First-principles data

## Ag3 Au1 Ba6 (No. 11)
DFT (r2SCAN) results
net magnetic moment: 0.61 μB per formula unit

## Ca2 Li1 Si3 (No. 69)
DFT (r2SCAN) results
net magnetic moment: 0.00 μB per formula unit

## F1 O2 V1 (No. 63)
r2SCAN+rVV10 results
net magnetic moment: 0.00 μB per formula unit

## Zr3CoNiRhAl3 (P-6)
DFT (r2SCAN) results
net magnetic moment: 0.6 μB per formula unit

## Ir1 Ni1 Ti2 (No. 225)
DFT (r2SCAN) results
net magnetic moment: 0.00 μB per formula unit

## Cl2 V1 (No. 163)
r2SCAN+rVV10 results
net magnetic moment: 0.00 μB per formula unit

## Co1 Mn2 Si1 (No. 216)
SOGGA results
net magnetic moment: 3.00 μB per formula unit

## Co1 Fe1 Zr2 (No. 123)
DFT (LDA) results
net magnetic moment: 0.56 μB per formula unit

## Y2Pt3Zn14 (R-3m)
DFT (r2SCAN) results
net magnetic moment: 0.00 μB per formula unit

## Co3 O10 Te2 (No. 12)
r2SCAN+U+rVV10 results
net magnetic moment: 0.00 μB per formula unit

## TcMn2 (Cmcm)
DFT (r2SCAN) results
net magnetic moment: 3.08 μB per formula unit